Calculated properties

titanium vanadium niobium oxide (TiV2NbO8) [Cmmm]; PBEsol (remark: another spin order may be lower); magnetic moment per formula unit: 2.99 μB
titanium iron germanide (Ti5FeGe2) [P-4m2]; PBEsol; magnetic moment: 0.00 μB/formula unit
Ti6O7 [Fm-3m]; r2SCAN; total magnetic moment per formula unit: 0.00 Bohr magnetons
Sr-Au compound SrAu2 [Imma]; r2SCAN; magnetic moment: 0.00 μB per formula unit
Ti-Au-Al compound TiAuAl [P63/mmc]; r2SCAN; total magnetic moment per formula unit: 0.00 μB
Ti4CrN4 [I4/m]; HSE03 (remark: another spin order may be lower); magnetic moment: 1.43 μB per formula unit
ilmenite FeTiO3; optB86b-vdW; total magnetic moment: 4.0 μB/formula unit
schafarzikite (FeSb2O4); r2SCAN+U; magnetic moment: 0.00 μB/formula unit
Ti4Ni7Ge6 [Im-3m]; PBEsol; magnetic moment per formula unit: 0.02 μB
w-BAs; r2SCAN+rVV10; total spin moment: 0.00 μB per formula unit
manganese zinc tantalum oxide (Mn2Zn2Ta2O9) [P-3c1]; r2SCAN; magnetic moment per formula unit: 0.00 μB
zinc nickel vanadium oxide (Zn3Ni36VO40) [P-1]; HSE06 (remark: the magnetic order is undecided); magnetic moment: 5.00 μB/formula unit
silver ruthenium sulfide (AgRuS3) [P3m1]; r2SCAN+rVV10 (remark: the magnetic order is undecided); total magnetization: 0.00 μB per formula unit
Dy2AsO2 [I4/mmm]; mBEEF (remark: another spin order may be lower); magnetic moment: 9.93 μB/formula unit
Be7NbO9F [P2]; r2SCAN; magnetic moment: 0.00 μB per formula unit
FeCo10B3 [Fm-3m]; r2SCAN; magnetic moment: 17.42 μB per formula unit
AgAlSnSe4 [I-4]; HSE06; total magnetic moment: 0.00 μB/formula unit
Gd2OS2 [P21/c]; PBE; total magnetization: 0.00 μB per formula unit
Ca6Al7O16F [I-42d]; r2SCAN; net magnetic moment: 0.00 μB/formula unit
cesium nickel arsenide (CsNiAs) [P4/nmm]; r2SCAN+rVV10 (remark: the magnetic order is undecided); magnetic moment: 0.2 μB/formula unit
cobalt silicide (Co2Si3) [P-4c2]; r2SCAN; net magnetic moment: 0.98 μB per formula unit
orthorhombic BaCl2 [Pnma]; r2SCAN; total magnetic moment: 0.00 μB/formula unit
Cr-Au-Cu compound Cr3Au4Cu6 [P63/mmc]; PBE; total spin moment per formula unit: 0.00 μB
lutetium iridium silicide (LuIr2Si) [I41/amd]; r2SCAN; total magnetic moment per formula unit: 0.00 Bohr magnetons